Simulation summary

rutile tungsten(IV) oxide (P4_2/mnm) by DFT-PBE => volume of the unit cell (6 atoms) 67.87 Å³, volume per atom 11.31 Å³
CsGdMo2O8 (Pccm) by r2SCAN+U => unit cell volume (Z = 2) 395.3 Å³
Cd1 Cu2 S4 Si1 (I-42m) by hybrid DFT (HSE06) => unit cell volume 311.0 Å³, number of formula units Z 2
B2 Ge1 Re2 Sc3 (I4cm) by DFT (r2SCAN) => unit cell volume 454.4 Å³, number of atoms in the cell 32, volume per atom 14.20 Å³
NbMo4Pt2Al (P-4m2) by SOGGA11 => unit cell volume (Z = 1) 125.5 Å³
Al1 Pt4 Zn3 (I4/mmm) by DFT-PBEsol => cell volume V 224.2 Å³, number of atoms in the cell 16
Ca1 O5 Tl8 (R-3m) by DFT (r2SCAN) => unit cell volume (hexagonal axes) 939.1 Å³, number of atoms in the cell 42, volume per atom 22.36 Å³
Cs2SrBr4 (I-42d) by r2SCAN+rVV10 => cell volume 1043 Å³, number of atoms in the cell 28, volume per atom 37.25 Å³